Calculated properties

hybrid DFT (HSE06) gives NiRb2Cl5 (I4mm) a unit cell volume (Z = 2) of 494.9 Å³.

DFT (PBEsol) predicts that Ga2CoFe5 (Pbam) has a unit cell volume (Z = 2) of 185.3 Å³.

r2SCAN+rVV10 gives NbBiCa2O6 (Amm2) a unit cell volume of 412.4 Å³ and a number of atoms in the cell of 20.

revPBE gives GaBa2Se4 (P2_1/c) a unit cell volume of 1847 Å³, a number of atoms in the cell of 56 and a volume per atom of 32.98 Å³.

DFT (r2SCAN) predicts that Co6Ta7 μ phase has a unit cell volume (hexagonal axes, Z = 3) of 549.3 Å³.

PET-MAD-S 1.6 (machine-learned potential) gives ZnCa4Sr3 (P4/mmm) a unit cell volume (Z = 1) of 338.3 Å³.

DFT (PBEsol) predicts that β-MoB2 (R-3m) has a unit cell volume (hexagonal axes) of 162.2 Å³, a number of atoms in the cell of 18 and a volume per atom of 9.010 Å³.

AM05 predicts that AgCa2LiBr6 (R3) has a unit cell volume (hexagonal axes) of 858.6 Å³ and a number of formula units Z of 3.